First-principles data

Calculations on La1 Na1 O8 Ru2 (space group P1) with r²SCAN yield an energy above hull of 42 meV/atom, a cohesive energy of 5.05 eV/atom and a density of 5.11 g/cm³.
With r²SCAN, we obtain for Cu1 F6 Mg1 Na1 (space group P312) an energy above hull of 0.0 meV/atom, a cohesive energy of 4.04 eV/atom and a density of 3.40 g/cm³.
Calculations on B4 Bi1 H3 O9 (space group P-1) with r2SCAN+rVV10 yield an energy above hull of 15 meV/atom, a cohesive energy of 5.60 eV/atom, a density of 3.91 g/cm³ and a formation energy with spin-orbit coupling of -2.022 eV/atom.
With r2SCAN+rVV10, we obtain for As3 H1 Sr5 (space group P63/mcm) an energy above hull of 0.0 meV/atom, a cohesive energy of 3.64 eV/atom and a density of 4.52 g/cm³.
With r2SCAN+U, we obtain for LaCrO3 (space group R-3c) an energy above hull of 0.0 meV/atom and a density of 6.75 g/cm³. Experiment gives LaCrO3 (Pnma) a density of 6.7 g/cm³.
With r2SCAN+rVV10, we obtain for Pm2 Rb3 Sc1 Te6 (space group C2/m) (remark: 4f levels left out) an energy above hull of 11 meV/atom and a density of 5.10 g/cm³.
Calculations on SRO (space group Cmcm) with r²SCAN yield an energy above hull of 33 meV/atom, a cohesive energy of 5.34 eV/atom and a density of 6.47 g/cm³. Measurements on SrRuO3 (orthorhombic, Pnma) find a density of 6.484 g/cm³.
Calculations on Cu1 O7 S2 (space group P-1) with r²SCAN yield an energy above hull of 0.0 meV/atom, a cohesive energy of 4.18 eV/atom and a density of 2.91 g/cm³.